Calculated properties

compound & symmetry & method & result \\
\hline
La2Sn5 & Cmmm & r2SCAN & Fermi-level DOS including spin-orbit effects 0.36 per eV per atom \\
Ti2PtSi2 & Immm & r2SCAN & Fermi-level DOS including spin-orbit effects 0.65 per eV per atom; E_coh (SOC) 5.62 eV per atom \\
Ta2NbRh & Fm-3m & r2SCAN & Fermi-level DOS including spin-orbit effects 0.48 per eV per atom; E_coh (SOC) 6.96 eV per atom \\
Sc5BTe4 & I4/m & r2SCAN & Fermi-level DOS including spin-orbit effects 0.34 per eV per atom \\
YPtAl4 & Cmcm & r2SCAN & Fermi-level DOS including spin-orbit effects 0.32 per eV per atom; E_coh (SOC) 4.72 eV per atom \\
TaFe4Co & F-43m & r2SCAN & Fermi-level DOS including spin-orbit effects 1.05 per eV per atom; E_coh (SOC) 5.06 eV per atom \\
LaPt2SbAs & P4/nmm & r2SCAN & Fermi-level DOS including spin-orbit effects 0.29 per eV per atom \\
CsRb6Au2O & P1 & r2SCAN & Fermi-level DOS including spin-orbit effects 0.47 per eV per atom \\
BaSnAsO & P63mc & r2SCAN+rVV10 & Fermi-level DOS including spin-orbit effects 0.30 per eV per atom \\
La2RhTl8 & P4/mmm & r2SCAN & Fermi-level DOS including spin-orbit effects 0.49 per eV per atom \\
Mn5SnO8 & I-4m2 & r2SCAN+U & Fermi-level DOS including spin-orbit effects 0.29 per eV per atom \\
SrLaPt8B2 & P6/mmm & r2SCAN & Fermi-level DOS including spin-orbit effects 0.29 per eV per atom \\
CuPt2F12 & P-1 & r2SCAN+rVV10 & Fermi-level DOS including spin-orbit effects 0.53 per eV per atom; E_coh (SOC) 3.25 eV per atom \\